Computed values

Task: estimate the r2SCAN result for Ti4CN3 (space group Pm-3m).
Answer: electrical resistivity at 300 K 17.5 uOhm cm